formula; symmetry; theory; plasma frequency ωp [eV]; √⟨v_F²⟩ [×10⁵ m/s]; λ × ρ0 [×10⁻¹⁶ Ω m²]; minimum plasma frequency [eV]; maximum plasma frequency [eV]; ρλ product along the best axis [×10⁻¹⁶ Ω m²]
Sr2Ni3Zn2; C2/m; r2SCAN; 3.23; 3.77; 20.1; 2.41; 4.10; 14.0
Mg4In10Ga; I4/m; r2SCAN; 5.60; 8.81; 14.6; 4.63; 6.02; 12.9
TaNb5W4; P4/mmm; r2SCAN; 7.04; 6.18; 6.84; 5.85; 7.56; 5.89
AuZn13; C2/m; r2SCAN; 6.15; 10.2; 14.5; 5.52; 7.14; 11.3
Pd8Zn2Al; C2/m; r2SCAN; 4.40; 6.10; 16.9; 3.53; 5.05; 13.6
Ni5Cu2Zn2; C2/m; r2SCAN; 4.39; 3.23; 9.99; 3.89; 4.85; 8.18
YFe2Co9; P4/mbm; r2SCAN; 3.98; 2.88; 14.4; 3.88; 4.18; 14.0
SrPd3Al2; P6/mmm; r2SCAN; 4.97; 9.16; 20.4; 2.31; 7.97; 8.63